Calculated properties

Q: What does r2SCAN+U+rVV10 give for RbCuCl3 [Pbcn]?
A: The EFG V<sub>zz</sub> (Rb) is 2.72 ×10²¹ V/m², the electric field gradient asymmetry η at the rubidium nucleus is 0.18, the Rb quadrupolar coupling constant C<sub>Q</sub> (absolute value) is 8.76 MHz, the highest ν<sub>NQR</sub>(Rb) is 4.41 MHz, the EFG V<sub>zz</sub> (Cu) is -15.8 ×10²¹ V/m² and the electric field gradient asymmetry η at the copper nucleus is 0.31.

Q: What does DFT-r2SCAN give for LaRhSb [Pnma]?
A: The EFG V<sub>zz</sub> (Sb) is 6.42 ×10²¹ V/m², the electric field gradient asymmetry η at the antimony nucleus is 0.16, the Sb quadrupolar coupling constant C<sub>Q</sub> (absolute value) is 84.3 MHz and the highest ν<sub>NQR</sub>(Sb) is 25.2 MHz.

Task: estimate the r2SCAN+rVV10 result for Cs3SbSe3 [P213].
Answer: EFG V<sub>zz</sub> (Sb) -23.6 ×10²¹ V/m², electric field gradient asymmetry η at the antimony nucleus 0.00, Sb quadrupolar coupling constant C<sub>Q</sub> (absolute value) 310 MHz, highest ν<sub>NQR</sub>(Sb) 93.1 MHz, EFG V<sub>zz</sub> (Se) 34.6 ×10²¹ V/m² and electric field gradient asymmetry η at the selenium nucleus 0.10

Q: What does r2SCAN+U give for KCuRhF<sub>6</sub> [Imma]?
A: The EFG V<sub>zz</sub> (K) is 0.34 ×10²¹ V/m², the electric field gradient asymmetry η at the potassium nucleus is 0.79, the K quadrupolar coupling constant C<sub>Q</sub> (absolute value) is 0.497 MHz, the highest ν<sub>NQR</sub>(K) is 0.273 MHz, the EFG V<sub>zz</sub> (Cu) is 27.6 ×10²¹ V/m² and the electric field gradient asymmetry η at the copper nucleus is 0.03.

Task: estimate the DFT-r2SCAN result for Sr2AgIn2 [Amm2].
Answer: EFG V<sub>zz</sub> (Ag) 13.9 ×10²¹ V/m² and electric field gradient asymmetry η at the silver nucleus 0.19

Task: estimate the DFT-r2SCAN result for LaZr<sub>3</sub>F<sub>15</sub> [R3m].
Answer: EFG V<sub>zz</sub> (La) -6.64 ×10²¹ V/m², electric field gradient asymmetry η at the lanthanum nucleus 0.00, La quadrupolar coupling constant C<sub>Q</sub> (absolute value) 33.1 MHz, highest ν<sub>NQR</sub>(La) 7.09 MHz, EFG V<sub>zz</sub> (Zr) 10.5 ×10²¹ V/m² and electric field gradient asymmetry η at the zirconium nucleus 0.82

Task: estimate the DFT-r2SCAN result for ordered CaMg<sub>0.25</sub>Zn<sub>0.75</sub> [R-3m].
Answer: EFG V<sub>zz</sub> (Mg) -0.29 ×10²¹ V/m², electric field gradient asymmetry η at the magnesium nucleus 0.00, Mg quadrupolar coupling constant C<sub>Q</sub> (absolute value) 1.39 MHz and highest ν<sub>NQR</sub>(Mg) 0.417 MHz

Task: estimate the DFT-r2SCAN result for ordered Hf<sub>0.5</sub>Ti<sub>0.5</sub>Ru [P4/mmm].
Answer: EFG V<sub>zz</sub> (Hf) 0.63 ×10²¹ V/m², electric field gradient asymmetry η at the hafnium nucleus 0.00, Hf quadrupolar coupling constant C<sub>Q</sub> (absolute value) 51.0 MHz, highest ν<sub>NQR</sub>(Hf) 10.9 MHz, EFG V<sub>zz</sub> (Ti) -0.44 ×10²¹ V/m² and electric field gradient asymmetry η at the titanium nucleus 0.00

Task: estimate the DFT-r2SCAN result for Mg<sub>4</sub>PdPtSi<sub>2</sub> [P-6m2].
Answer: EFG V<sub>zz</sub> (Pd) 6.59 ×10²¹ V/m², electric field gradient asymmetry η at the palladium nucleus 0.00, Pd quadrupolar coupling constant C<sub>Q</sub> (absolute value) 105 MHz and highest ν<sub>NQR</sub>(Pd) 31.5 MHz

Task: estimate the DFT-r2SCAN result for NaCa<sub>4</sub>(BO<sub>3</sub>)<sub>3</sub> [Ama2].
Answer: EFG V<sub>zz</sub> (Na) 0.43 ×10²¹ V/m², electric field gradient asymmetry η at the sodium nucleus 0.70, Na quadrupolar coupling constant C<sub>Q</sub> (absolute value) 1.09 MHz and highest ν<sub>NQR</sub>(Na) 0.587 MHz

Task: estimate the r2SCAN+rVV10 result for Na<sub>2</sub>UTi<sub>2</sub>Te<sub>6</sub> [C2/m].
Answer: EFG V<sub>zz</sub> (Na) -0.16 ×10²¹ V/m², electric field gradient asymmetry η at the sodium nucleus 0.56, Na quadrupolar coupling constant C<sub>Q</sub> (absolute value) 0.415 MHz, highest ν<sub>NQR</sub>(Na) 0.218 MHz, EFG V<sub>zz</sub> (Ti) 2.01 ×10²¹ V/m² and electric field gradient asymmetry η at the titanium nucleus 0.19

Task: estimate the DFT-r2SCAN result for CaCu<sub>12</sub> [I4/mmm].
Answer: EFG V<sub>zz</sub> (Ca) 0.13 ×10²¹ V/m², electric field gradient asymmetry η at the calcium nucleus 0.00, Ca quadrupolar coupling constant C<sub>Q</sub> (absolute value) 0.133 MHz and highest ν<sub>NQR</sub>(Ca) 0.028 MHz